First-principles data

HSE gives N replacing S in ordered Mg0.75Zn0.25S [P-43m, No. 215] a (3+/2+) CTL above the VBM of 0.46 eV, a (3+/2+) CTL below the CBM of 3.64 eV, a (0/-) CTL above the VBM of 1.10 eV and a (0/-) CTL below the CBM of 3.00 eV. r2SCAN+rVV10 with HSE06 band edges gives I replacing Te in Mg3Te2Se [Cc, No. 9] (Wyck. 4a, frac. coords. 0.39 0.25 0.64) a (+/0) CTL above the VBM of 3.15 eV and a (+/0) CTL below the CBM of 0.05 eV. HSE gives a Ge vacancy in Ti3GeO8 [C222, No. 21] (remark: further charges may be stable) a (+/0) CTL above the VBM of 1.20 eV, a (+/0) CTL below the CBM of 2.76 eV, a (0/4-) CTL above the VBM of 1.81 eV and a (0/4-) CTL below the CBM of 2.16 eV. HSE predicts that Li on Cd's site in MgHgCd2S4 [I-42m] has a (+/-) CTL above the VBM of 0.52 eV and a (+/-) CTL below the CBM of 1.69 eV.